First-principles data

At the r2SCAN+rVV10 level, C<sub>2</sub>H<sub>8</sub>Cl<sub>2</sub>MnN<sub>4</sub>O<sub>2</sub> in Iba2, No. 45 shows an isochoric heat capacity (50 K) of 61 J/(mol K), an isochoric heat capacity (100 K) of 124 J/(mol K), an isochoric heat capacity (200 K) of 192 J/(mol K), an isochoric heat capacity (298 K) of 238 J/(mol K), an isochoric heat capacity (600 K) of 323 J/(mol K) and an isochoric heat capacity (1000 K) of 378 J/(mol K).
According to DFT-r2SCAN, V<sub>2</sub>B<sub>3</sub> in Cmcm, No. 63 has an isochoric heat capacity (50 K) of 1.5 J/(mol K), an isochoric heat capacity (100 K) of 16.0 J/(mol K), an isochoric heat capacity (200 K) of 51.5 J/(mol K), an isochoric heat capacity (298 K) of 77.0 J/(mol K), an isochoric heat capacity (600 K) of 108.0 J/(mol K) and an isochoric heat capacity (1000 K) of 118.0 J/(mol K). When it is measured, the heat capacity is 83 J/(mol K) (298 K).
According to DFT-r2SCAN, BiTa<sub>7</sub>O<sub>19</sub> in P-6c2, No. 188 has an isochoric heat capacity (50 K) of 89 J/(mol K), an isochoric heat capacity (100 K) of 219 J/(mol K), an isochoric heat capacity (200 K) of 405 J/(mol K), an isochoric heat capacity (298 K) of 508 J/(mol K), an isochoric heat capacity (600 K) of 618 J/(mol K) and an isochoric heat capacity (1000 K) of 653 J/(mol K).
At the DFT-r2SCAN level, Ca4SiN4 in P21/c shows an isochoric heat capacity (50 K) of 19.8 J/(mol K), an isochoric heat capacity (100 K) of 67.5 J/(mol K), an isochoric heat capacity (200 K) of 136.8 J/(mol K), an isochoric heat capacity (298 K) of 171.9 J/(mol K), an isochoric heat capacity (600 K) of 207.9 J/(mol K) and an isochoric heat capacity (1000 K) of 218.7 J/(mol K).
At the DFT-r2SCAN level, SrO<sub>3</sub> in Aea2, No. 41 shows an isochoric heat capacity (50 K) of 18.8 J/(mol K), an isochoric heat capacity (100 K) of 42.4 J/(mol K), an isochoric heat capacity (200 K) of 66.8 J/(mol K), an isochoric heat capacity (298 K) of 78.4 J/(mol K), an isochoric heat capacity (600 K) of 92.4 J/(mol K) and an isochoric heat capacity (1000 K) of 96.8 J/(mol K).
At the DFT-r2SCAN level, wurtzite-stannite CZGeS (Cu2ZnGeS4) shows an isochoric heat capacity (50 K) of 49.6 J/(mol K), an isochoric heat capacity (100 K) of 104.0 J/(mol K), an isochoric heat capacity (200 K) of 160.0 J/(mol K), an isochoric heat capacity (298 K) of 180.0 J/(mol K), an isochoric heat capacity (600 K) of 194.4 J/(mol K) and an isochoric heat capacity (1000 K) of 197.6 J/(mol K).
According to DFT-r2SCAN, LiSr3OsO6 in R-3c has an isochoric heat capacity (50 K) of 41 J/(mol K), an isochoric heat capacity (100 K) of 110 J/(mol K), an isochoric heat capacity (200 K) of 190 J/(mol K), an isochoric heat capacity (298 K) of 227 J/(mol K), an isochoric heat capacity (600 K) of 260 J/(mol K) and an isochoric heat capacity (1000 K) of 270 J/(mol K).
According to DFT-r2SCAN, Cu<sub>6</sub>ZrWS<sub>8</sub> in F-43m, No. 216 has an isochoric heat capacity (50 K) of 104 J/(mol K), an isochoric heat capacity (100 K) of 219 J/(mol K), an isochoric heat capacity (200 K) of 325 J/(mol K), an isochoric heat capacity (298 K) of 362 J/(mol K), an isochoric heat capacity (600 K) of 389 J/(mol K) and an isochoric heat capacity (1000 K) of 395 J/(mol K).